{"compound": "AgAlTe2", "space_group": "R-3m", "method": "r²SCAN+D3(BJ)-ATM", "hole effective mass (harmonic mean over directions) [m0]": 0.390}
{"compound": "RbPbAs", "space_group": "P3m1", "method": "r²SCAN+rVV10 shifted to the HSE06 gap", "refractive index n (λ → ∞)": 3.30, "ion-clamped dielectric constant": 10.9, "n(589 nm)": 3.45, "long-wavelength birefringence": 0.435, "birefringence Δn at 589 nm": 1.053, "direct optical absorption onset E_onset at 1 μm⁻¹ [eV]": 0.86}
{"compound": "TbZn3", "space_group": "Pnma", "system": "(001) surface, ending in Tb over Zn", "method": "r²SCAN", "work function [eV]": 3.2}
{"compound": "C4H14CdCl4N2", "space_group": "P21/c", "system": "holes", "method": "r²SCAN with spin–orbit coupling", "peak τ-scaled power factor σS²/τ at 300 K [×10¹⁰ W/(m K² s)]": 12, "peak τ-scaled power factor σS²/τ at 600 K [×10¹⁰ W/(m K² s)]": 13, "peak τ-scaled power factor σS²/τ at 900 K [×10¹⁰ W/(m K² s)]": 12}
{"compound": "CrP", "space_group": "P63/mmc", "lab value": "CrP (Pnma): formation enthalpy = -106.7 kJ/mol (298 K)", "method": "RPA@r²SCAN", "ΔHf [eV per atom]": -0.5}
{"compound": "Y3Ni3InSb2", "space_group": "Imm2", "system": "(130) facet, spin-paired calculation", "method": "r²SCAN", "work function [eV]": 3.8}
{"compound": "ScZrFeSi2", "space_group": "C2/m", "method": "r²SCAN", "shortest Fe–Si bond length [Å]": 2.29, "shortest Zr–Si bond length [Å]": 2.73, "shortest Sc–Si bond length [Å]": 2.76}
{"compound": "AgAlTeSe", "space_group": "I212121", "system": "at 300 K", "method": "r²SCAN+rVV10", "lattice heat conductivity [W m-1 K-1]": 0.65, "lattice thermal conductivity κl in the absence of isotopic disorder [W m-1 K-1]": 0.65, "lattice thermal conductivity κL for 100 nm grains [W m-1 K-1]": 0.55, "lattice contribution to the thermal diffusivity [mm²/s]": 0.45, "isochoric volumetric heat capacity [MJ/(m³ K)]": 1.43, "heat-capacity-weighted relative anharmonic linewidth (% of phonon frequency)": 4.9}
{"compound": "ZrGe on Si(110)", "method": "r²SCAN", "areal energy density of the interface [J/m^2]": -0.19}
{"compound": "CdGaSbTe", "space_group": "R3m", "system": "holes in the valence band", "method": "HSE06 with spin–orbit coupling", "S at carrier concentration 1e+18 cm⁻³ and T = 300 K [uV/K]": 310, "S at carrier concentration 1e+19 cm⁻³ and T = 300 K [uV/K]": 158, "S at carrier concentration 1e+20 cm⁻³ and T = 300 K [uV/K]": 78}
{"compound": "single-layer Sb2Te3/Ru(10-11) interface", "method": "r²SCAN+rVV10", "remark": "the sheet didn't stay whole", "unrelaxed work of separation W_sep [J/m^2]": 3.85, "sheet-to-surface distance [Å]": 1.94, "contact work function [eV]": 5.07, "E_vac(with sheet) − E_vac(without sheet) [eV]": -0.449}
{"compound": "Y2ScInC", "space_group": "P4/mmm", "method": "r²SCAN", "plasma frequency [eV]": 0.79, "Fermi-surface rms average of vF [×10⁵ m/s]": 2.70, "product of electrical resistivity ρ and carrier mean free path λ [×10⁻¹⁶ Ω m²]": 227, "smallest intraband plasma frequency [eV]": 0.63, "maximum Drude plasma frequency [eV]": 1.03, "best-axis ρλ [×10⁻¹⁶ Ω m²]": 142}
{"compound": "Ba3V1.5As0.5O8", "space_group": "R-3m", "system": "random solid solution", "method": "HSE", "bandgap calculated with spin–orbit coupling (SOC) [eV]": 5.46, "calculated direct band gap [eV]": 5.69, "calculated band-gap bowing [eV]": 2.29}
{"compound": "cubic Au(111)/orthorhombic Ba3GeO(010)", "method": "r²SCAN+rVV10 with HSE06 band edges", "remark": "this method failed a lab check: a barrier's change between two metals on one substrate", "barrier height ΦBn [eV]": 0.642, "barrier height ΦBp [eV]": -0.0616}
{"compound": "Sm3Ir", "space_group": "Pnma", "system": "(100) facet, top layer 2 Sm, then Ir", "method": "r²SCAN", "outward relaxation of surface Sm atoms relative to the slab center [Å]": -0.31}
{"compound": "Mn3Fe2Ge3O12 garnet", "method": "r²SCAN+U", "local magnetic moment on Mn [μ_B]": 4.41, "local magnetic moment on Fe [μ_B]": -4.04, "local magnetic moment on O [μ_B]": -0.06}
{"compound": "BaAgSF", "space_group": "P4/nmm", "system": "(102) facet, top layer AgF, then BaS", "method": "r²SCAN", "outward relaxation of surface F atoms relative to the slab center [Å]": 0.02, "outward relaxation of surface Ag atoms relative to the slab center [Å]": -0.42}
{"compound": "LiCuCrF6", "space_group": "C2/c", "method": "r²SCAN+U shifted to the HSE06 gap", "direct optical absorption onset E_onset at 1 μm⁻¹ [eV]": 3.89, "calculated E_onset − Eg [eV]": 0.09, "direct optical absorption onset E_onset at 10 μm⁻¹ [eV]": 4.02, "absorption coefficient at 589 nm from direct transitions [per μm]": 0.00, "ideal solar cell efficiency for a 0.5 μm thick absorber with direct absorption only [%]": 0.1}
{"compound": "Cs2PdPoO6", "space_group": "P-3m1", "method": "r²SCAN", "calculated band gap [eV]": 2.2}
{"compound": "Na2ZnSiSe4", "space_group": "I-4", "system": "under 2 GPa pressure", "method": "r²SCAN", "hole effective mass (harmonic mean over directions) [m0]": 0.546}
{"compound": "LiTbSe2", "space_group": "R-3m", "method": "HSE", "remark": "4f levels left out", "calculated band gap [eV]": 2.3}
{"compound": "Ti6RuRh", "space_group": "I4/mmm", "method": "HSE", "calculated band gap [eV]": 0.0}
{"compound": "C15H10BrClO3", "space_group": "P-1", "method": "r²SCAN+rVV10", "Vzz at the Br nucleus [×10²¹ V/m²]": 73.4, "asymmetry parameter η of the Br EFG tensor": 0.09, "absolute value of the nuclear quadrupole coupling constant of bromine [MHz]": 548, "frequency of the uppermost Br NQR line [MHz]": 274, "Vzz at the Cl nucleus [×10²¹ V/m²]": 34.6, "asymmetry parameter η of the Cl EFG tensor": 0.15}
{"compound": "Ag2ScInO4", "space_group": "P-3m1", "system": "calculated at 600 K", "method": "r²SCAN", "upper cut-off frequency enclosing 50% of the integrated spectral thermal conductivity κ(ω) for 100 nm grains [cm^-1]": 109, "upper cut-off frequency enclosing 90% of the integrated spectral thermal conductivity κ(ω) for 100 nm grains [cm^-1]": 292}
{"compound": "AgMg2InSe4", "space_group": "Cm", "system": "substitutional Sn on the In site, growth conditions most conducive to defect formation", "method": "r²SCAN+rVV10 with HSE06 band edges", "remark": "further charges may be stable", "formation energy in the +1 charge state with the Fermi level at the valence band maximum [eV]": -0.06, "formation energy in the -1 charge state with the Fermi level at the valence band maximum [eV]": 1.82}
{"compound": "Ca2Pd3Au", "space_group": "R-3m", "method": "r²SCAN", "mean atoms-in-molecules (AIM) charge on Ca [e]": 1.39, "mean atoms-in-molecules (AIM) charge on Pd [e]": -0.65, "mean atoms-in-molecules (AIM) charge on Au [e]": -0.82}
{"compound": "MgCo2V2O8", "space_group": "C2/m", "system": "at 300 K", "method": "r²SCAN+U", "lattice heat conductivity [W m-1 K-1]": 7.2, "lattice thermal conductivity κl in the absence of isotopic disorder [W m-1 K-1]": 7.2, "lattice thermal conductivity κL for 100 nm grains [W m-1 K-1]": 4.9, "lattice contribution to the thermal diffusivity [mm²/s]": 2.6, "isochoric volumetric heat capacity [MJ/(m³ K)]": 2.78, "heat-capacity-weighted relative anharmonic linewidth (% of phonon frequency)": 1.9}
{"compound": "single-layer HfSe2/V(110) interface", "method": "r²SCAN+rVV10 with HSE06 band edges", "remark": "the sheet didn't stay whole; this method failed a lab check: a barrier's change between two contacts, against spectra", "barrier height ΦBn [eV]": 0.211, "barrier height ΦBp [eV]": 0.925}
{"compound": "weberite-type Y3TaO7", "space_group": "C2221", "system": "substitutional W on the Ta site", "method": "DD-RSH-CAM", "(+/0) charge transition level above the VBM [eV]": 3.73, "(+/0) charge transition level below the CBM [eV]": 2.77, "(2-/3-) charge transition level above the VBM [eV]": 4.90, "(2-/3-) charge transition level below the CBM [eV]": 1.60}
{"compound": "CdZn2SeTe2", "space_group": "P3m1", "method": "PET-OMat-S+D3(BJ) (machine-learned potential)", "remark": "without LO-TO splitting", "highest optical phonon frequency at Γ [cm^-1]": 198}
{"compound": "Ba2Lu2O5", "space_group": "Ima2", "system": "-0.75% biaxial strain in the (100) plane", "method": "r²SCAN", "volume [A^3/atom]": 18}
{"compound": "HgZnSeTe", "space_group": "Pmm2", "method": "HSE", "calculated direct band gap [eV]": 0.684}